Calculated properties

Calculations on tetragonal RbNi$_{14}$Cu$_{7}$Zn$_{5}$Te$_{2}$ [P4mm] with r2SCAN yield a unit cell volume of 388.9 Å³ and a number of formula units Z of 1.
Calculations on orthorhombic ordered Ge$_{0.5}$Si$_{2.5}$C [Pmm2] with HSE06 yield a volume of the conventional unit cell of 118.5 Å³ and a number of atoms in the cell of 8.
With PBE, we obtain for high-temperature Na$_{2}$Ti$_{3}$Cl$_{8}$ a cell volume V (hexagonal axes, 39 atoms) of 929.2 Å³.
With PBEsol, we obtain for rhombohedral KFeO$_{3}$ [R$\bar{3}$] a volume of the unit cell (hexagonal axes) of 388.8 Å³, a number of formula units Z of 6 and a volume per atom of 12.96 Å³.
Calculations on monoclinic ordered TaW$_{0.5}$Mo$_{0.5}$S$_{4}$ [Cm] with r2SCAN+D3(BJ) yield a unit cell volume (24 atoms) of 448.4 Å³.
With HSE06, we obtain for monoclinic CuFe$_{2}$Se$_{4}$ [C2/m] (remark: doubtful: the cell isn't fully relaxed) a unit cell volume of 252.8 Å³ and a number of atoms in the cell of 14.
Calculations on tetragonal TaAu$_{2}$ [I4/mmm] with r2SCAN yield a unit cell volume (18 atoms) of 315.5 Å³.
With MACE-MPA-0 (machine-learned potential), we obtain for ScHfCoNi [F-43m] a unit cell volume of 251.4 Å³, a number of formula units Z of 4 and a volume per atom of 15.71 Å³.
With r2SCAN0, we obtain for orthorhombic Nd$_{2}$Te$_{3}$ [Pnma] a unit cell volume (20 atoms) of 657.0 Å³.
With MACE-MPA-0 (machine-learned potential), we obtain for orthorhombic Au$_{2}$AgSn [Amm2] a unit cell volume of 314.2 Å³, a number of atoms in the cell of 16 and a volume per atom of 19.64 Å³.
With MACE-MPA-0 (machine-learned potential), we obtain for tetragonal Ag$_{3}$NiAl$_{4}$ [P4/mmm] a unit cell volume of 123.3 Å³ and a number of atoms in the cell of 8.
Calculations on triclinic C$_{2}$H$_{8}$Cl$_{2}$N$_{4}$Te$_{2}$Zn [P$\bar{1}$] with rVV10 yield a cell volume of 595.8 Å³, a number of atoms in the cell of 38 and a volume per atom of 15.68 Å³.
Calculations on rhombohedral CsIrTe$_{2}$ [R$\bar{3}$m] with r2SCAN+rVV10 yield a cell volume V (hexagonal axes) of 364.1 Å³ and a number of atoms in the cell of 12.
Calculations on monoclinic TiAl$_{6}$ [C2/m] with PBEsol yield a volume of the unit cell (14 atoms) of 227.3 Å³ and a volume per atom of 16.23 Å³.
With EAM (force field), we obtain for Co [I4/mmm] (remark: doubtful) a conventional cell volume of 22.22 Å³ and a number of atoms in the cell of 2.
With r2SCAN, we obtain for PbGe2F6 [C2/m] a unit cell volume (18 atoms) of 305.0 Å³ and a volume per atom of 16.94 Å³.
With r2SCAN+rVV10, we obtain for monoclinic Y$_{2}$SnTe$_{4}$ [C2/m] a cell volume V (Z = 2) of 491.0 Å³ and a volume per atom of 35.07 Å³.
With r2SCAN, we obtain for orthorhombic CuAg$_{2}$ [Fmmm] (remark: doubtful: the cells may differ in a second way, such as a distortion that only some of them made, so their differences needn't come from the stated change) a cell volume (12 atoms) of 184.4 Å³.
Calculations on cubic LaPt$_{3}$ [Pm$\bar{3}$m] with r2SCAN yield a cell volume V of 74.84 Å³ and a number of atoms in the cell of 4.
With PBEsol, we obtain for Al3P2As [Imm2] a unit-cell volume of 255.0 Å³, a number of atoms in the cell of 12 and a volume per atom of 21.25 Å³.
Calculations on Ta4Pt [I4/m] with PET-OMat-S (machine-learned potential) yield a volume of the conventional unit cell of 176.2 Å³ and a number of formula units Z of 2.
With r2SCAN, we obtain for NaTl-type LiZn [Fd$\bar{3}$m] a conventional cell volume of 225.4 Å³ and a number of formula units Z of 8.
With PBEsol, we obtain for tetragonal Zn$_{4}$MnSe$_{4}$Te [I$\bar{4}$] a conventional cell volume of 475.6 Å³ and a number of atoms in the cell of 20.
With r2SCAN, we obtain for cubic ScTiCo$_{4}$ [F$\bar{4}$3m] a unit-cell volume of 297.7 Å³ and a number of atoms in the cell of 24.